Computed values

According to r2SCAN meta-GGA, Ni2Ru4Pt3 (No. 12) has a distance to the convex hull of 97 meV atom⁻¹, a cohesive energy per atom of 5.70 eV/atom, a DOS at the Fermi level of 0.86 per eV per atom, a bare Sommerfeld coefficient of 18.18 mJ/(mol K²), a density of 15.14 g/cm³ and a ΔEf with SOC of 0.027 eV/atom.

At the r2SCAN+U level, EuMn7O12 (Im-3) shows a distance to the convex hull of 6 meV atom⁻¹, a DOS at the Fermi level of 0.36 per eV per atom, a bare Sommerfeld coefficient of 17.0 mJ/(mol K²) and a density of 5.87 g/cm³.

At the r2SCAN+rVV10 level, K8PuO6 (No. 148) shows a distance to the convex hull of 18 meV atom⁻¹, a cohesive energy per atom of 3.63 eV/atom, a DOS at the Fermi level of 0.10 per eV per atom, a bare Sommerfeld coefficient of 3.5 mJ/(mol K²), a density of 2.96 g/cm³ and a ΔEf with SOC of -1.779 eV/atom.

According to r2SCAN meta-GGA, CaIr2Zn5 (Immm) has a distance to the convex hull of 108 meV atom⁻¹, a cohesive energy per atom of 3.23 eV/atom, a DOS at the Fermi level of 0.33 per eV per atom, a bare Sommerfeld coefficient of 6.24 mJ/(mol K²), a density of 8.67 g/cm³ and a ΔEf with SOC of -0.255 eV/atom.